We ran r2SCAN meta-GGA on ScNb6Sn6 (space group P6/mmm) and found that its electric field gradient V_zz at Sc is -1.98 ×10²¹ V/m², its asymmetry parameter of the electric field gradient at Sc is 0.00, its magnitude of the Sc quadrupole coupling constant is 10.5 MHz, its highest ν_NQR(Sc) is 2.25 MHz, its electric field gradient V_zz at Nb is -11.8 ×10²¹ V/m² and its asymmetry parameter of the electric field gradient at Nb is 0.88.
When SrCoPdGe2 (space group #119) is calculated with r2SCAN meta-GGA, the electric field gradient V_zz at Ge is 8.51 ×10²¹ V/m², the asymmetry parameter of the electric field gradient at Ge is 0.17, the magnitude of the Ge quadrupole coupling constant is 40.3 MHz and the highest ν_NQR(Ge) is 6.70 MHz.
When Ti2MoGa3 (space group #65) is calculated with r2SCAN meta-GGA, the electric field gradient V_zz at Ti is -1.56 ×10²¹ V/m², the asymmetry parameter of the electric field gradient at Ti is 0.88, the magnitude of the Ti quadrupole coupling constant is 9.30 MHz, the highest ν_NQR(Ti) is 1.83 MHz, the electric field gradient V_zz at Mo is -6.54 ×10²¹ V/m² and the asymmetry parameter of the electric field gradient at Mo is 0.32.
When CaLa2Ir9 (space group #166) is calculated with r2SCAN meta-GGA, the electric field gradient V_zz at Ca is 3.37 ×10²¹ V/m², the asymmetry parameter of the electric field gradient at Ca is 0.00, the magnitude of the Ca quadrupole coupling constant is 3.32 MHz, the highest ν_NQR(Ca) is 0.712 MHz and the asymmetry parameter of the electric field gradient at La is 0.00.
We ran r2SCAN meta-GGA on Mg4Ni2Sn5 (space group P2/m) and found that its electric field gradient V_zz at Ni is -2.34 ×10²¹ V/m², its asymmetry parameter of the electric field gradient at Ni is 0.05, its magnitude of the Ni quadrupole coupling constant is 9.16 MHz and its highest ν_NQR(Ni) is 4.58 MHz.
When BaCa2MgAg4 (space group R-3m) is calculated with r2SCAN meta-GGA, the electric field gradient V_zz at Ba is -4.12 ×10²¹ V/m², the asymmetry parameter of the electric field gradient at Ba is 0.00, the magnitude of the Ba quadrupole coupling constant is 23.5 MHz, the highest ν_NQR(Ba) is 11.8 MHz, the electric field gradient V_zz at Ca is 2.97 ×10²¹ V/m² and the asymmetry parameter of the electric field gradient at Ca is 0.00.
When Tl3Ac2PuSe6 (space group C2/m) is calculated with r²SCAN+rVV10, the electric field gradient V_zz at Ac is 10.7 ×10²¹ V/m² and the asymmetry parameter of the electric field gradient at Ac is 0.10.
We ran r²SCAN+rVV10 on GdAg3Te3 (space group #148) and found that its electric field gradient V_zz at Ag is -3.53 ×10²¹ V/m², its asymmetry parameter of the electric field gradient at Ag is 0.91, its electric field gradient V_zz at Gd is 4.12 ×10²¹ V/m², its asymmetry parameter of the electric field gradient at Gd is 0.00, its magnitude of the Gd quadrupole coupling constant is 126 MHz and its highest ν_NQR(Gd) is 63.2 MHz.